First-principles data

Q: What does DFT (PBEsol) give for Ba2Zn4SiGe3O14 (space group Pm)?
A: The unit cell volume (24 atoms) is 355.5 Å³.

Task: estimate the DFT-LDA result for RuCo2PtSi8 (space group P4/mmm).
Answer: conventional cell volume (12 atoms) 164.3 Å³ and volume per atom 13.69 Å³

Q: What does PET-MAD-S 1.6 (machine-learned potential) give for As₄Hg₂SiSn (space group I4̄2m)?
A: The unit cell volume is 421.1 Å³ and the number of atoms in the cell is 16.

Q: What does DFT (PBEsol) give for KLa2F7 (space group Cmmm)?
A: The unit cell volume is 400.7 Å³ and the number of atoms in the cell is 20.

Q: What does r2SCAN meta-GGA give for tetragonal BaCN₂?
A: The cell volume is 261.3 Å³ and the number of atoms in the cell is 16.

Task: estimate the rVV10 result for GaHf₆InN (space group P3m1).
Answer: volume of the conventional unit cell 174.0 Å³ and number of atoms in the cell 9

Q: What does PET-MAD-S 1.6 (machine-learned potential) give for Cd5S4Te (space group I-4m2)?
A: The unit cell volume is 542.2 Å³ and the number of formula units Z is 2.

Q: What does MACE-MPA-0 (machine-learned potential) give for Ba2CuPd5O8 (space group P-4m2)?
A: The unit cell volume (Z = 1) is 216.0 Å³.

Q: What does r2SCAN+rVV10 give for matlockite-type ClOPr?
A: The unit-cell volume is 113.0 Å³ and the number of atoms in the cell is 6.

Task: estimate the PBEsol+D3(BJ) result for half-Heusler LiPZn.
Answer: unit cell volume (12 atoms) 175.8 Å³

Task: estimate the PET-OMat-S+D3(BJ) (machine-learned potential) result for MgO₈Zn₇ (space group Cm).
Answer: unit cell volume 387.3 Å³, number of formula units Z 2 and volume per atom 12.10 Å³

Task: estimate the PET-OMAD-S (machine-learned potential) result for GeSi₃ (space group R3).
Answer: unit cell volume (hexagonal axes) 741.4 Å³ and number of formula units Z 9